Calculations on MgZn2F6 in P-31m (at 16 GPa) with GGA-PBEsol yield a V/N of 9.9 Å3/atom.
Calculations on the cadmium vacancy in Cd4SeS3 in R3m (site 3a at 0 0 0) with r2SCAN+rVV10 with HSE06 band edges (remark: further charges may be stable) yield a trap level Et − Ev (-2/-1) of 1.22 eV and a trap depth Ec − Et (-2/-1) of 0.50 eV.
Calculations on RbVBP2O8(OH) in P21/c with r2SCAN+U yield a theoretical Eg of 1.58 eV.
With r²SCAN, we obtain for Ba8Ga2Ge in C2/m a Ba–Ga nearest-neighbor distance of 3.34 Å and a Ba–Ge nearest-neighbor distance of 3.48 Å.
With r²SCAN, we obtain for Y3Sc3IrGe2 in Amm2 a second-order elastic constant C44 of 47.0 GPa, a second-order elastic constant C55 of 66.3 GPa and a second-order elastic constant C66 of 66.3 GPa.
Calculations on K2TaNbO6 in R3m with PET-OMAD-S (machine-learned potential) yield a wavenumber of the lowest-lying optical phonon at the Brillouin zone centre (negative if imaginary) of 101.4 1/cm.
With r2SCAN and HSE06, we obtain for CaAgF6 in P-1 a highest polar longitudinal optical phonon frequency of 648 1/cm.
With B3LYP, we obtain for CdGa4P4Se in Cm a theoretical Eg of 2.39 eV.
With r²SCAN, we obtain for BiSiF7 in P21 an electronic part of the relative permittivity (εel) of 2.42, an ε0 − ε∞ of 8.59, an index of refraction (n) of 1.56, a birefringence Δn of 0.016, a reflectance R (hν < Eg) of 0.047 and an electronic polarizability of 9.09 Å³ per formula unit.
Calculations on PaSc2Fe2 in Immm with r²SCAN yield an optical reflectivity R at 450 nm of 56 %, an optical reflectivity R at 550 nm of 59 %, an optical reflectivity R at 633 nm of 60 % and an optical reflectivity R at 650 nm of 60 %.
With r2SCAN+rVV10 with HSE06 band edges, we obtain for hexagonal BeO (11-20) covered by olivine-type BeAl2O4 (010), fit 2 a valence band offset ΔEv (positive if lower in BeO) of -0.609 eV and a conduction band offset ΔEc (positive if lower in BeO) of -1.80 eV.
With r2SCAN+rVV10 with HSE06 band edges, we obtain for P-3m1 CaI2(0001) on R-3m RbPrSe2(0001) (remark: 4f levels left out) a valence band offset ΔEv (positive if lower in RbPrSe2) of -3.72 eV and a conduction band offset ΔEc (positive if lower in RbPrSe2) of -1.95 eV.